r2SCAN+rVV10 run on Cr2CaSrO4 (space group P4/mmm) finished: unit cell volume = 100.7 Å³, number of atoms in the cell = 8